Computed values

compound & symmetry & system & functional & upper cut-off frequency enclosing 50% of the integrated spectral thermal conductivity κ(ω) [1/cm] & upper cut-off frequency enclosing 90% of the integrated spectral thermal conductivity κ(ω) [1/cm] \\
\hline
MnNiDy2O6 double perovskite & - & at a temperature of 300 K & r²SCAN+U & 58 & 195 \\
MnKSb & No. 129 & at a temperature of 300 K & r²SCAN+rVV10 & 41 & 109 \\
Sr4SnSe5 & I4 & at 300 K & r²SCAN+rVV10 & 43 & 118 \\
ordered MgTe0.8S0.2 & No. 156 & at a temperature of 300 K & r²SCAN+rVV10 & 39 & 84 \\